DFT results

* AsP7S12 [P1, no. 1]: rVV10 formation energy from the elements -0.3 eV atom⁻¹
* intermetallic Zr3CoGa3 [C2/m, no. 12]: r2SCAN formation energy from the elements -0.6 eV atom⁻¹
* intermetallic Sc2Rh5Ga [Pbam, no. 55]: r2SCAN formation energy from the elements -0.8 eV atom⁻¹
* D022 TaAl3 [I4/mmm]: vdW-DF2 formation energy from the elements -0.3 eV atom⁻¹ [lab value: formation enthalpy = -95.3 kJ/mol (298 K, Knudsen effusion mass spectrometry)]
* Na3Li3HgBr8 (sodium lithium mercury bromide) [R-3m, no. 166]: r2SCAN+rVV10 formation energy from the elements -1.5 eV atom⁻¹
* Ba6RhP2I3 [C2/m, no. 12]: r2SCAN+rVV10 formation energy from the elements -1.5 eV atom⁻¹
* MnTa2Se6 (manganese tantalum selenide) [C2/m, no. 12]: r2SCAN+rVV10 formation energy from the elements -0.8 eV atom⁻¹
* Ca2LaN [I4/mmm]: r2SCAN formation energy from the elements -0.6 eV atom⁻¹
* intermetallic Co3Pt2Cu [C2/m, no. 12]: PBEsol formation energy from the elements 0.0 eV atom⁻¹
* MoCu3Te4 (molybdenum copper telluride) [P-43m, no. 215]: r2SCAN formation energy from the elements -0.1 eV atom⁻¹
* CsNaF3 (cesium sodium fluoride) [C2/m, no. 12]: r2SCAN formation energy from the elements -2.3 eV atom⁻¹
* NaIrO2 (sodium iridium oxide) [R-3m, no. 166]: r2SCAN formation energy from the elements -1.2 eV atom⁻¹
* MoNi6Al [P4/mmm]: r2SCAN formation energy from the elements -0.2 eV atom⁻¹
* Ba2AgTaO5 (barium silver tantalum oxide) [Cmcm, no. 63]: r2SCAN formation energy from the elements -2.7 eV atom⁻¹
* ZnPt3O7 (zinc platinum oxide) [P2/m, no. 10]: r2SCAN+U formation energy from the elements -0.9 eV atom⁻¹
* intermetallic IrAuIn2 [Pmmm, no. 47]: r2SCAN formation energy from the elements -0.1 eV atom⁻¹